Q: What does r2SCAN+rVV10 give for amorphous Ge26S74 (remark: a learned potential made the glass)?
A: The density is 2.495 g/cm³, the Young's modulus is 11.149 GPa, the mean coordination is 2.520, the mean bond length is 2.205 Å and the formation energy is -0.212 eV/atom.

Q: What does r2SCAN+rVV10 give for trigonal NiSb2Te5 in P3?
A: The density is 6.59 g/cm³, the energy above competing phases is 49 meV/atom, the cohesive energy is 3.00 eV/atom and the states at Fermi level is 0.24 per eV per atom.

Task: estimate the r2SCAN result for amorphous W55Ta5B40 (remark: a learned potential made the glass).
Answer: density 15.5 g/cm³